DFT results

tetragonal LaOCl in P4/nmm, No. 129 (under 3 GPa) was studied in PBEsol (remark: without LO-TO splitting), where its maximum zone-center phonon frequency (no LO-TO splitting) equals 472 cm-1. rhombohedral KSbS2 in R-3m, No. 166 was studied in r2SCAN+rVV10, where its hole effective mass in the heaviest direction equals 17.21 mₑ, its VB1–VB2 splitting at the VBM equals 1.56 eV, its minimum interband spacing to the next-higher band over near-edge electron states equals 1.20 eV, its minimum VB1–VB2 splitting over states near the VBM equals 1.21 eV and its m*_max (electrons and holes, all directions) equals 17.21 mₑ.